First-principles data

Ca$_{2}$Au$_{2}$Cu (space group Immm, #71)
functional: MACE-MPA-0 (machine-learned potential)
unit cell volume (10 atoms): 229.0 Å³